Simulation summary

At the DD-r²SCANH with spin-orbit coupling level, Ba2MgTeO6 in Fm-3m shows a lowest direct band-to-band transition energy minus band gap in DD-r2SCANH of 0.00 eV.
According to DD-r²SCANH with spin-orbit coupling, LuSc(BO3)2 in R-3 has a lowest direct band-to-band transition energy minus band gap in DD-r2SCANH of 0.00 eV.
According to DD-r²SCANH with spin-orbit coupling, Y2NCl3 in Ibam has a lowest direct band-to-band transition energy minus band gap in DD-r2SCANH of 0.04 eV.
According to DD-r²SCANH with spin-orbit coupling, MgSnSb2Br4 in P3m1 has a lowest direct band-to-band transition energy minus band gap in DD-r2SCANH of 0.00 eV.
At the DD-r²SCANH with spin-orbit coupling level, silver thiophosphate (Ag3PS4) in I-42m shows a lowest direct band-to-band transition energy minus band gap in DD-r2SCANH of 0.31 eV.
According to DD-r²SCANH with spin-orbit coupling, NaGeO(PO4) in Pna21 has a lowest direct band-to-band transition energy minus band gap in DD-r2SCANH of 0.00 eV.
According to DD-r²SCANH with spin-orbit coupling, PbBiHg2F7 in P1 has a lowest direct band-to-band transition energy minus band gap in DD-r2SCANH of 0.09 eV.
At the DD-r²SCANH with spin-orbit coupling level, cesium lithium molybdate (CsLiMoO4) in I-4 shows a lowest direct band-to-band transition energy minus band gap in DD-r2SCANH of 0.13 eV.
At the DD-r²SCANH with spin-orbit coupling level, InTaO3 in R-3 shows a lowest direct band-to-band transition energy minus band gap in DD-r2SCANH of 0.85 eV.
According to DD-r²SCANH with spin-orbit coupling, CaAuAsO4 in Cmcm has a lowest direct band-to-band transition energy minus band gap in DD-r2SCANH of 1.04 eV.
According to DD-r²SCANH with spin-orbit coupling, Rb2OsO2Cl4 in I4/mmm has a lowest direct band-to-band transition energy minus band gap in DD-r2SCANH of 0.02 eV.
According to DD-r²SCANH with spin-orbit coupling, tin tungstate (SnWO4) in Cc has a lowest direct band-to-band transition energy minus band gap in DD-r2SCANH of 0.07 eV.
At the DD-r²SCANH with spin-orbit coupling level, ScTeI in Pmmn shows a lowest direct band-to-band transition energy minus band gap in DD-r2SCANH of 0.07 eV.
According to DD-r²SCANH with spin-orbit coupling, ZrO2 in Pca21 has a lowest direct band-to-band transition energy minus band gap in DD-r2SCANH of 0.13 eV.
According to DD-r²SCANH with spin-orbit coupling, CaMgBr4 in R-3m has a lowest direct band-to-band transition energy minus band gap in DD-r2SCANH of 0.00 eV.
At the DD-r²SCANH with spin-orbit coupling level, TlInF4 in Cmcm shows a lowest direct band-to-band transition energy minus band gap in DD-r2SCANH of 0.35 eV.